Simulation summary

rVV10 run on C6H4BBrO2 (space group C2/c, monoclinic), -2.25% biaxial strain parallel to (001) finished: mean electron mass = 1.36 electron masses
DFT (r2SCAN) run on Sr2MgAu3In4 (space group P-4m2, tetragonal) finished: energy of formation = -0.57 eV per atom
r²SCAN with HSE06 band edges run on Ir3Tl/SiO2 interface (remark: a learned potential made the glass; doubtful) finished: hole barrier = 4.946 eV
r²SCAN, for the best-conducting or the mean polarisation run on CaY3O2N2 (space group P3m1) finished: photon energy at which transitions between bands give an ε2 of 1 for the best-conducting or the mean polarisation = 1.47 eV, energy of the lowest plasmon for the best-conducting or the mean polarisation = 0.89 eV
DFT (r2SCAN) run on Nb5Zn (space group P4/mmm, tetragonal) finished: resistivity times mean free path along worst axis = 13.6 ×10⁻¹⁶ Ω m²
HSE06 with spin–orbit coupling run on Cu2SiS3 (space group Imm2, orthorhombic), electrons as charge carriers finished: Seebeck coefficient at 600 K (doping 1e+18 per cm³) = -598 μV/K, Seebeck coefficient at 600 K (doping 1e+19 per cm³) = -401 μV/K, Seebeck coefficient at 600 K (doping 1e+20 per cm³) = -210 μV/K, Seebeck coefficient at 600 K (doping 1e+21 per cm³) = -75 μV/K
DFT (r2SCAN) run on V6FeIr (space group Amm2) finished: volume = 13.0 Å³ per atom
DFT (r2SCAN) run on Zr2Ta3Si4 (space group P2_1/c, monoclinic) finished: field gradient Vzz (Zr) = 2.34 ×10²¹ V/m², field gradient's asymmetry (Zr) = 0.74, quadrupole coupling size (Zr) = 9.98 MHz, highest NQR line (Zr) = 2.75 MHz
DFT (r2SCAN) run on HfTaCu (space group P4/nmm) finished: interband ε2 (0.5 eV) = 46, interband ε2 (0.75 eV) = 33, interband ε2 (1 eV) = 22, interband ε2 (1.25 eV) = 21, interband ε2 (1.5 eV) = 14, interband ε2 (2 eV) = 21
the RPA on formation and cohesion (on r²SCAN's orbitals) run on LaNiIn4 (space group Cmcm, orthorhombic) (remark: from fcc In) finished: formation energy by the RPA = -0.45 eV per atom
hybrid DFT (HSE06) run on SrFe2Se4 (space group I4/m, tetragonal) finished: density of states within about 0.2 eV of the Fermi level = 0.246 states/eV per atom, spin polarisation near the Fermi level = 100 %, largest spin moment on one atom = 2.872 μB
DFT (r2SCAN) run on Sc3Ru (space group Immm) finished: states at the Fermi level per eV per atom of its element (Sc 3d) = 0.86, states at the Fermi level per eV per atom of its element (Ru 4d) = 0.18
DFT (r2SCAN) run on NASICON-type CaHf4(PO4)6 finished: energy of formation = -3.05 eV per atom
DD-r²SCANH run on RbPbCl3 (space group R-3, rhombohedral) finished: calculated band gap = 6.16 eV
hybrid DFT (HSE06) run on CoV3Sb2(PO4)6 (space group P1, triclinic) finished: calculated band gap = 1.49 eV
DFT (r2SCAN) run on In3AsS3 (space group Cm), -1.5% biaxial strain in the (010) plane finished: calculated band gap = 0.82 eV